{"compound": "AgMg2AlS4", "space_group": "I-42m", "system": "holes", "method": "r2SCAN with spin–orbit coupling", "max. power factor/τ (T = 300 K) [×10¹⁰ W/(m K² s)]": 18, "max. power factor/τ (T = 600 K) [×10¹⁰ W/(m K² s)]": 28, "max. power factor/τ (T = 900 K) [×10¹⁰ W/(m K² s)]": 32}
{"compound": "Sn3Ba9N2(0001) surface", "space_group": "P-3m1", "system": "Sn-terminated, with 3 Ba beneath", "method": "DFT-r2SCAN", "specific surface energy [J/m²]": 0.37}
{"compound": "HfRb2TeO6", "space_group": "Fm-3m", "method": "DFT-HSE06", "calculated smallest direct band-gap energy Eg,dir [eV]": 4.01, "calculated band gap with SOC [eV]": 3.98, "calculated minimum vertical band gap in the presence of SOC [eV]": 4.02}
{"compound": "trirutile magnesium antimonate", "system": "temperature: 300, mass of: Mg, mass: 65.4", "method": "Boltzmann equation in r2SCAN, with Mg's mass set to 65.4", "relative coherence contribution to the lattice thermal conductivity at 300 K (BTE, r2SCAN, one element's mass changed) [%]": 1.05, "relative weight of four-phonon processes in the scattering of heat-conducting phonons at 300 K after changing the mass of one atomic species (r2SCAN Boltzmann transport) [%]": 3.0, "Λ50 at 300 K (phonon BTE, r2SCAN, mass of one element changed) [nm]": 101.1, "κL along a at 300 K (BTE, r2SCAN, one element's mass modified) [W/m·K]": 29.42, "b-axis lattice thermal conductivity at 300 K (BTE, r2SCAN) with the atomic mass of one element changed [W/m·K]": 29.42, "phonon thermal conductivity in the c direction at 300 K from the BTE with r2SCAN force constants and one element assigned a different mass [W/m·K]": 34.85}